Calculated properties

silver scandium tin selenide (Ag3Sc2SnSe6) in C2/m, monoclinic was studied in DFT (r2SCAN), where its unit cell volume equals 539.8 Å³ and its number of formula units Z equals 2. strontium niobium titanium oxide (Sr2NbTiO6) in P4/mmm, tetragonal was studied in MACE-MPA-0 (machine-learned potential), where its unit cell volume equals 129.9 Å³ and its number of atoms in the cell equals 10. Within hybrid DFT (HSE06), Ti4MoNi in P4/mmm is found to have a unit cell volume (Z = 1) of 91.37 Å³. yttrium neptunium oxide (YNp2O6) in P-1, triclinic was studied in r2SCAN+U, where its unit cell volume equals 234.2 Å³ and its number of atoms in the cell equals 18. ScGa(BO3)2 in R-3 was studied in DFT (r2SCAN), where its unit cell volume (hexagonal axes) equals 278.7 Å³ and its number of atoms in the cell equals 30. Within DFT (r2SCAN), IrSSb in Pca21, orthorhombic is found to have a unit cell volume of 224.2 Å³ and a number of atoms in the cell of 12. Within DFT (PBE), GaAlNAs in P3m1 is found to have a unit cell volume of 66.34 Å³ and a number of atoms in the cell of 4. Within DFT (r2SCAN), barium strontium zirconium oxide (BaSrZrO4) in Pbcm, orthorhombic is found to have a unit cell volume of 453.6 Å³ and a number of formula units Z of 4. Within DFT-LDA, yttrium silver selenide (YAgSe2) in P-3m1, trigonal is found to have a unit cell volume of 88.31 Å³ and a number of atoms in the cell of 4. Na3BrF2 in P-3m1 was studied in r2SCAN+rVV10, where its unit cell volume (6 atoms) equals 95.50 Å³. intermetallic Ti2Nb2AgCu5 in P4mm, tetragonal was studied in DFT (PBEsol), where its unit cell volume (Z = 1) equals 143.2 Å³. Within hybrid DFT (HSE06), Li3SSe3Ta in R3m, rhombohedral is found to have a unit cell volume (hexagonal axes) of 730.0 Å³, a number of atoms in the cell of 24 and a volume per atom of 30.41 Å³.